crystal	symmetry	method	result
SmBiV2O8	I-4m2	PBE+U	unit cell volume (24 atoms) 352.8 Å³
LiGaO2	P41212	PBEsol	cell volume (16 atoms) 179.2 Å³
Ni5SnP	P4/mmm	PBEsol	unit cell volume (Z = 1) 84.16 Å³
cubic intermetallic SrAg5	F-43m	PBEsol	volume of the unit cell (Z = 4) 481.4 Å³
WTiSi2	P21/m	HSE12s	unit cell volume 113.6 Å³; number of formula units Z 2; volume per atom 14.20 Å³
ilmenite-type CuVO3	R-3	PET-MAD-S 1.6 (machine-learned potential)	cell volume (hexagonal axes) 298.1 Å³; number of formula units Z 6
tetragonal intermetallic LaPd	I41/amd	r2SCAN	volume of the unit cell 411.8 Å³; number of atoms in the cell 16
trigonal BaCd2P2 (barium cadmium phosphide)	P-3m1	PBEsol	unit-cell volume (5 atoms) 123.8 Å³; volume per atom 24.75 Å³
CaBi2O5	P21/c	r2SCAN	conventional cell volume 584.3 Å³; number of formula units Z 4
WSe2	P31m	PBE	unit cell volume 225.5 Å³; number of atoms in the cell 9; volume per atom 25.05 Å³
Ca3SiF10	C2/m	r2SCAN	volume of the unit cell 831.0 Å³; number of formula units Z 4
orthorhombic intermetallic V4AuGa	Cmmm	r2SCAN	cell volume (Z = 2) 174.8 Å³; volume per atom 14.57 Å³
rhombohedral YLu3O6 (yttrium lutetium oxide)	R3	PBEsol	unit-cell volume (hexagonal axes, 30 atoms) 432.5 Å³
rhombohedral AuAlO2 (gold aluminum oxide)	R-3m	r2SCAN	conventional cell volume (hexagonal axes) 133.6 Å³; number of formula units Z 3
rhombohedral LiHoS2 (lithium holmium sulfide)	R-3m	r2SCAN	volume of the conventional unit cell (hexagonal axes, 12 atoms) 241.4 Å³
monoclinic TlK2InCl4 (thallium potassium indium chloride)	P2/m	r2SCAN	unit cell volume 257.2 Å³; number of atoms in the cell 8